formula; space group; system; functional; remark; result
Hf₃Te₂(001) (I4/mmm)/NbN(101̄0) (P6̄m2) interface; -; -; r2SCAN+rVV10; -; "work per unit area to separate the interface into two free surfaces 0.51 J/m²; shortest distance across the interface 3.11 Å; work function of Hf₃Te₂ minus that of NbN -1.44 eV"
WIn₂O₆; P2₁2₁2₁, #19; -; r2SCAN meta-GGA; -; "hole effective mass along the a axis 4.6 m_0; hole mass along the b-axis 7.9 m_0; c-axis hole effective mass 21 m_0"
Hf2Zr2C; P-3m1; -; HSE06 hybrid DFT; -; E_form -0.43 eV atom⁻¹
Pd₂Ni₂Ti₂ZrAs₄; Pm, #6; -; r2SCAN meta-GGA; metallic, and in good metals electrons carry most of the heat; "bulk/shear modulus ratio 2.35; longitudinal sound velocity 5.41 km/s; transverse sound velocity 2.82 km/s; average acoustic velocity 3.15 km/s; θD 371 K; amorphous limit of the lattice thermal conductivity 0.96 W/m-K"
CsSn2Br5; I4/mcm; electrons; HSE06 with spin–orbit coupling; -; "thermopower S with 1e+18 carriers/cm³ at 900 K -616 uV/K; thermopower S with 1e+19 carriers/cm³ at 900 K -418 uV/K; thermopower S with 1e+20 carriers/cm³ at 900 K -230 uV/K; thermopower S with 1e+21 carriers/cm³ at 900 K -109 uV/K"
MnSc₆P₂; P6̄2m, #189; -; r2SCAN meta-GGA; -; "imaginary dielectric function ε2 (interband only) at 3 eV 9.3; imaginary dielectric function ε2 (interband only) at 5 eV 8.6"
Cu₂PbO₂; C2/c, #15; -; r2SCAN meta-GGA; -; static k value 16.6
Sc2NiAl8; P4/mmm; Lu substituting for Sc, 1 in 8; GGA-PBEsol; -; density of states within about 0.4 eV of the Fermi energy 0.328 states/eV per atom
LiCr2Re2F15; C2/c; -; r2SCAN+U; -; compression modulus 29 GPa
NaBr₃; Pnma, #62; -; r2SCAN+rVV10; -; electron effective mass m* 5.20 m_0
VCu₃O₄; I4̄2m, #121; -; r2SCAN meta-GGA; -; "pressure derivative of the highest mode frequency 4.0 cm-1/GPa; Grüneisen parameter of the highest-frequency mode 0.77; minimum mode Grüneisen parameter γ_min (ω ≥ 50 cm-1) -3.8; bulk modulus 134 GPa"
Ni₂Sc₂Ge₃; Cmcm, #63; -; r2SCAN meta-GGA; -; "elastic constant C44 76.3 GPa; elastic constant C55 87.1 GPa; elastic constant C66 63.1 GPa"